r2SCAN+rVV10 predicts that InTeS$_{2}$ in R$\bar{3}$m, No. 166 has a wavelength (dip in reflectance) of 480 nm and a reflectance (dip in reflectance) of 23 %.

r2SCAN+U predicts that BiPuO4 in I41/amd has a wavelength (dip in reflectance) of 660 nm and a reflectance (dip in reflectance) of 14 %.

r²SCAN gives Y2ScPd5Al2 in P4/mbm a wavelength (dip in reflectance) of 430 nm and a reflectance (dip in reflectance) of 30 %.

r²SCAN predicts that BaYPt$_{2}$Zn$_{2}$ in P$\bar{3}$m1, No. 164 has a wavelength (dip in reflectance) of 400 nm and a reflectance (dip in reflectance) of 39 %.

r²SCAN gives BaSrAu2In2 in P-3m1 a wavelength (dip in reflectance) of 400 nm and a reflectance (dip in reflectance) of 17 %.

r²SCAN predicts that Ti$_{2}$VZn in P4/mmm, No. 123 has a wavelength (dip in reflectance) of 570 nm and a reflectance (dip in reflectance) of 48 %.

r²SCAN gives Hf$_{2}$MnCu in P4/mmm, No. 123 a wavelength (dip in reflectance) of 400 nm and a reflectance (dip in reflectance) of 38 %.

r²SCAN gives Ru4Al3Si in R-3m a wavelength (dip in reflectance) of 590 nm and a reflectance (dip in reflectance) of 20 %.

r²SCAN gives BaPdTlPb in Cmc21 a wavelength (dip in reflectance) of 610 nm and a reflectance (dip in reflectance) of 48 %.

r²SCAN predicts that HfTiMn in Imma, No. 74 has a wavelength (dip in reflectance) of 740 nm and a reflectance (dip in reflectance) of 53 %.

r²SCAN gives Mg$_{2}$Rh$_{2}$As in P4/mbm, No. 127 a wavelength (dip in reflectance) of 510 nm and a reflectance (dip in reflectance) of 44 %.

r²SCAN gives Zr4N5 in C2/m a wavelength (dip in reflectance) of 600 nm and a reflectance (dip in reflectance) of 14 %.

r²SCAN predicts that Sc2Ir6P in Fm-3m has a wavelength (dip in reflectance) of 390 nm and a reflectance (dip in reflectance) of 51 %.

r²SCAN predicts that Sc$_{4}$Pd$_{3}$Ag in P4/mmm, No. 123 has a wavelength (dip in reflectance) of 480 nm and a reflectance (dip in reflectance) of 20 %.

r²SCAN gives LaPdCd in P$\bar{6}$2m, No. 189 a wavelength (dip in reflectance) of 460 nm and a reflectance (dip in reflectance) of 40 %.